Computed values

formula  symmetry  case  method  peak p-type ZT at 900 K with the lattice thermal conductivity scaled from 300 K
Ca2PbSnTe4  R-3m  temperature: 300  derived from AMSET without the carriers' screening of phonons (r2SCAN's bands fitted to HSE06's, with spin-orbit coupling), and from the phonons' Boltzmann equation (r2SCAN+rVV10)  0.24